Calculated properties

Compound & Symmetry & System & Theory & Remark & Result \\
\hline
NdPdSn & #62 & - & r2SCAN & - & Nd 5d PDOS at EF (states/eV/Nd atom) 0.75; Pd 4d PDOS at EF (states/eV/Pd atom) 0.30; Sn 5s PDOS at EF (states/eV/Sn atom) 0.032; Sn 5p PDOS at EF (states/eV/Sn atom) 0.65 \\
WMoTe4 & Cmm2 & holes & HSE06 + SOC & - & maximum power factor divided by relaxation time at 300 K 6.3 ×10¹⁰ W/(m K² s); maximum power factor divided by relaxation time at 600 K 14 ×10¹⁰ W/(m K² s); maximum power factor divided by relaxation time at 900 K 24 ×10¹⁰ W/(m K² s) \\
Fe2InSe2 & #139 & - & r2SCAN-L & - & total magnetic moment per atom 1.14 μB/atom \\
ScCu4Si2 & P42/mnm & - & r2SCAN & - & ħω_max 48 meV \\
TlCuMnSe2 & #119 & neutral selenium vacancy defect, relative to the pure elements, supercell of 25 atoms & optB88-vdW & not the ground state; doubtful: it includes the strain energy of another functional's geometry & formation energy 3.13 eV \\
MgTi3N4 & #221 & - & r2SCAN & - & enthalpy of formation -1.76 eV/atom \\
KBaHgSbO6 & #216 & - & r2SCAN+rVV10 & - & cell volume per atom 14.1 Å^3/atom \\
La6GaSn & P4/mmm & - & r2SCAN & - & Bader partial charge averaged over La sites 0.59 e; Bader partial charge averaged over Ga sites -1.72 e; Bader partial charge averaged over Sn sites -1.83 e \\
a-Zr-Ti-Ta-O (cation ratio Zr:Ti:Ta = 65:22:13) & - & - & r2SCAN+rVV10 & a learned potential made the glass & mean Born effective charge of oxygen -2.61 e; mean Born effective charge of tantalum 6.23 e; mean Born effective charge of titanium 4.95 e; mean Born effective charge of zirconium 5.34 e \\
Zr3RhIr2Ga3 & #189 & - & r2SCAN & - & cell volume per atom 17.1 Å^3/atom \\
Y7CoCl12 & #148 & - & r2SCAN+rVV10 & - & E_above_hull 8 meV atom⁻¹; crystal binding energy relative to isolated atoms 4.78 eV/atom; ρ_calc 3.39 g/cc \\
LaMnCuC & #129 & - & r2SCAN & - & lightness in the CIE L*a*b* color space 76; CIELAB a* -1; yellowness (b*) 4; C* value in CIELAB color space 4 \\
NiGeTe4 & #10 & - & r2SCAN+rVV10 & - & real part of the relative permittivity at 633 nm -5.1; Im(ε) at 633 nm 16 \\
Rb2CuAuBr6 & #139 & - & r2SCAN+rVV10 & - & mh (∥ ab) 0.21 mₑ; hole mass parallel to the c-axis 0.75 mₑ \\
a-AlN & - & zirconium at the aluminum position & HSE06 & this method failed its lab check in oxides; a learned potential made the glass & SD of the (+1/0) level above EV over sites 0.22 eV; SD of the (0/-1) level above EV over sites 0.46 eV \\
Sr3Pd3Zn8 & #71 & - & r2SCAN & - & volume-normalised absorption cross-section of a small spherical particle in water over 400–700 nm 24 μm²/μm³; volume-normalised absorption cross-section of a small spherical particle in water over 700–1350 nm 4.6 μm²/μm³ \\
Sr2AuIn & P4/mmm & - & r2SCAN & - & DOS at the Fermi level (SOC included) 0.62 per eV per atom \\
Nd3GaO6 & Cmc21 & - & r2SCAN & signs depend on the cell's orientation & ionic contribution to the electro-optic coefficient r33 1.41 pm/V; ionic contribution to the electro-optic coefficient r51 -0.94 pm/V; ionic contribution to the electro-optic coefficient r23 -1.01 pm/V; ionic contribution to the electro-optic coefficient r13 -0.83 pm/V; ionic contribution to the electro-optic coefficient r42 -0.61 pm/V \\
Ba4As2BrCl & #10 & - & r2SCAN+rVV10 & - & Cl NQCC (absolute value) 2.60 MHz; highest zero-field quadrupole resonance frequency of the Cl nuclei 1.30 MHz \\
MgBeSn2P4 & #82 & - & strained cells' levels (r2SCAN, without spin-orbit coupling) & - & electron DP constant 1.7 eV \\
GaS & #58 & - & r2SCAN + SOC & - & VB spin splitting 0.00 meV; α (VB spin splitting) 0.00 eV Å; spin splitting ΔCB 0.00 meV; k-linear conduction-band spin-splitting coefficient 0.00 eV Å \\
PH2F3 & #63 & external pressure of 0.5 GPa & HSE06+D3 & - & wavenumber of the lowest-lying optical phonon at the Brillouin zone centre (negative if imaginary) -31.62 cm⁻¹ \\
alpha-VIr & #65 & - & r2SCAN & - & lightness in the CIE L*a*b* color space 82; CIELAB a* 1; yellowness (b*) -1; C* value in CIELAB color space 1 \\
Sc3CuZnCd2Si2 & Amm2 & - & WC & doubtful: it includes the strain energy of another functional's geometry & enthalpy of formation -0.53 eV/atom \\